Computed values

tetragonal CaTi₂Ir₃ (P4/mmm) by r²SCAN -> cell volume 99.25 Å³, number of atoms in the cell 6
tetragonal CdZn₄SSe₄ (I4̄m2) by r²SCAN -> volume of the conventional unit cell 463.5 Å³, number of atoms in the cell 20
Sc4ZrTaCo6 (I4/mmm) by PBEsol -> volume of the unit cell 354.1 Å³, number of atoms in the cell 24, volume per atom 14.75 Å³
tetragonal InSc₂AlN₄ (I4̄m2) by PET-MAD-S 1.6 (machine-learned potential) -> unit cell volume 175.6 Å³, number of atoms in the cell 16, volume per atom 10.97 Å³